LDA run on AsAuO2 in R-3m finished: cell volume V (hexagonal axes, Z = 3) = 165.1 Å³
PET-MAD-S 1.6 (machine-learned potential) run on Sn2Ge3Se4Te in I4mm finished: unit cell volume = 516.6 Å³, number of atoms in the cell = 20
r2SCAN+rVV10 run on Ag3Ru4W in I4/mmm finished: conventional cell volume = 238.9 Å³, number of atoms in the cell = 16
GGA-PBE run on BiNaSSe in R3m finished: volume of the conventional unit cell (hexagonal axes) = 311.8 Å³, number of formula units Z = 3
r²SCAN run on L21 CuNi2Sb finished: volume of the unit cell = 207.9 Å³, number of formula units Z = 4
r²SCAN run on Ba24Sr7PbO32 in R3m finished: unit-cell volume (hexagonal axes, 192 atoms) = 3932 Å³, volume per atom = 20.48 Å³
r2SCAN+rVV10 run on Na2Y2ZrSe6 in C2/m finished: unit cell volume = 577.7 Å³, number of atoms in the cell = 22
GGA-PBEsol run on BCl2KO3Zn2 in R32 finished: volume of the conventional unit cell (hexagonal axes) = 548.6 Å³, number of formula units Z = 3
r²SCAN run on hexagonal Fe3Ge finished: conventional cell volume (8 atoms) = 98.08 Å³
r²SCAN run on Ba2HN in P-3m1 finished: conventional cell volume (4 atoms) = 92.16 Å³
SCAN+rVV10 run on Hg2MgTe3 in P-3m1 finished: volume of the unit cell (Z = 1) = 161.8 Å³
rVV10 run on Mo2Se8TiV in Pmm2 finished: volume of the unit cell (Z = 1) = 257.7 Å³, volume per atom = 21.47 Å³
r2SCAN+SOC run on Nb8Pt in Fmmm finished: cell volume V (Z = 4) = 632.5 Å³, volume per atom = 17.57 Å³
r²SCAN run on rock-salt CV finished: cell volume V (8 atoms) = 71.82 Å³
r2SCAN+rVV10 run on CuS6Se2TaW3 in P63mc finished: cell volume = 486.5 Å³, number of formula units Z = 2
r²SCAN run on O2Si in Cc finished: unit cell volume (24 atoms) = 360.2 Å³
r2SCAN+rVV10 run on C2MgN4Zn in I-42d finished: unit cell volume = 424.0 Å³, number of formula units Z = 4
r2SCAN+rVV10 run on BaRu2Sb2 in I4/mmm finished: unit cell volume = 240.8 Å³, number of atoms in the cell = 10
rev-vdW-DF2 run on Mo3ReTe8 in Imm2 finished: conventional cell volume = 608.5 Å³, number of formula units Z = 2
r2SCAN+rVV10 run on CsO4SbTi in P21/m finished: cell volume (Z = 2) = 271.5 Å³
PET-MAD-S 1.6 (machine-learned potential) run on IrRuY in Imma finished: conventional cell volume (12 atoms) = 213.9 Å³
MACE-MPA-0 (machine-learned potential) run on Co3Ge2 in R-3m finished: cell volume V (hexagonal axes, 30 atoms) = 390.4 Å³
r²SCAN run on GeLa2Ni4Sb3 in P-4m2 finished: volume of the conventional unit cell = 194.0 Å³, number of atoms in the cell = 10
r2SCAN+rVV10 run on Ag3S2SbSe2 in C2 finished: cell volume V (Z = 2) = 388.8 Å³
r2SCAN+rVV10 run on Na2TlBi in Pmmn finished: volume of the conventional unit cell (8 atoms) = 220.1 Å³, volume per atom = 27.51 Å³
rev-vdW-DF2 run on AsC2SiTi4 in P-6m2 finished: conventional cell volume = 104.7 Å³, number of formula units Z = 1
SevenNet-0 (machine-learned potential) run on CuGeSr2 in R3m finished: cell volume (hexagonal axes, 12 atoms) = 416.7 Å³, volume per atom = 34.73 Å³
r²SCAN run on CuIn2Na2 in R-3m finished: unit cell volume (hexagonal axes, 15 atoms) = 320.6 Å³
GGA-PBE run on alpha-quartz GeO2 in P3221 finished: volume of the unit cell (Z = 3) = 128.8 Å³
GGA-PBE run on PtV9 in P4/m finished: unit cell volume (10 atoms) = 135.7 Å³, volume per atom = 13.57 Å³
r2SCAN+rVV10 run on SeSnTe in R3m finished: conventional cell volume (hexagonal axes, 9 atoms) = 248.2 Å³
HSE run on TaV3 in Fm-3m finished: unit cell volume (16 atoms) = 229.9 Å³